Formula  Space group  System  Theory  Remark  Result
SrPbCdO4  P2/m  -  DFT-HSE06  -  calculated minimum direct band gap 2.29 eV; calculated fundamental gap including spin–orbit effects 2.08 eV; calculated SOC-corrected minimum direct gap 2.29 eV
Tl2Ce2TiS6  C2/m  -  r2SCAN+rVV10  -  conduction-band effective mass 3.30 m0
amorphous silicon oxynitride (N/(N+O) = 0.15)  -  -  r2SCAN+rVV10  a learned potential made the glass; this method failed its lab check; its conductivities tend to be low  Allen–Feldman thermal conductivity κ_AF at room temperature 0.986 W/m-K; thermal diffusivity at room temperature 0.566 mm²/s
Sn2SbTe  I4_1/amd  -  r2SCAN+rVV10  -  volume 29.8 Å³ per atom
Au2Sb  P6_3/mmc  point defect Sn_Sb, 1/8 substitution  DFT-r2SCAN  -  substitution energy -0.32 eV
Fe2OF3  Pmn2_1  -  r2SCAN+U  -  density of states effective mass for electrons 12 m0; effective density of states in the conduction band at room temperature 1.1e+21 per cm³; energy difference from the first conduction band to the next with the same spin 0.01 eV; hole effective mass m_p* 41 m0; hole DOS mass m_dh 20 m0; valence-band effective DOS at room temperature 2.3e+21 per cm³
SrIr2Al5  Immm  -  DFT-r2SCAN  -  E_form -0.74 eV/atom
Y0.75Ca1.25Ru2O7  Fd-3m  random-alloy phase  DFT-r2SCAN  -  E_form -2.18 eV/atom
Ca10Bi4O3(101) slab  I4/mmm  outermost layer a half layer of CaO, subsurface Ca, CaO and Ca  r2SCAN+rVV10  -  E_surf 0.61 J/m2
BaNb2F6  P-31m  -  DFT-HSE06  doubtful: the gap is so narrow that the bands may be crossed or inverted  calculated electronic band gap 0.06 eV
Y3Pd2Ga7  Cmmm  -  DFT-r2SCAN  -  d_NN(Pd–Ga) 2.47 Å; d_NN(Y–Ga) 2.96 Å
CaCuGe2O6(010) slab  C2/c  -  r2SCAN+U+rVV10  -  E_surf 0.99 J/m2
ordered W0.5Mo0.5S2  P-6m2  +4.5% equibiaxial strain in (0001)  GFN1-xTB (tight binding)  doubtful: it relaxed to a cell whose proportions differ from the given one's by over 8%  volume 18.6 Å³ per atom
NdCrS3  Pnma  -  DFT-r2SCAN  -  shear elastic modulus 55.3 GPa; modulus of elasticity in tension 139 GPa; Poisson's ratio 0.25; mass per unit volume 5.06 g cm⁻³; bulk modulus of elasticity 93.6 GPa; universal elastic anisotropy (A_U) 0.33
HfTa2ON4  Cmcm  -  DFT-HSE06  -  magnetic moment 0.00 Bohr magnetons per atom
ordered CaMg0.5Zn2.5  Cmcm  point defect V_Ca^{0}, under Ca-rich growth conditions, 4a site at x = 0, y = 0, z = 0  DFT-r2SCAN  -  unrelaxed formation energy E_f 2.28 eV